Simulation summary

1. Ta-Fe-Ru compound Ta₃FeRu₂ (space group #123): DFT (r2SCAN) bulk resistivity times mean free path along the axis where the product is largest 33.5 ×10⁻¹⁶ Ω m²
2. rubidium potassium chloride RbK₅Cl₆ (space group #12): hybrid DFT (HSE06) calculated smallest valence-to-conduction band separation at the same k-point 6.54 eV, bandgap calculated with spin–orbit coupling (SOC) 6.50 eV
3. Y2Se3 (space group Fddd), at 300 K: r2SCAN+rVV10 third-order anharmonic force in classically sampled thermal configurations as a percent of the harmonic force 18, percentage share of four-phonon interactions in the scattering of heat-conducting phonons 4, percentage contribution of tunneling to thermal conductivity 7
4. rubidium lanthanum cadmium oxide RbLaCdO₃ (space group #11): r2SCAN shifted to the HSE06 gap refractive index at 589 nm for light polarized at 35° to a 1.83, n (E ∥ b, λ = 589 nm) 1.92, refractive index at 589 nm at 48° to the c axis 2.01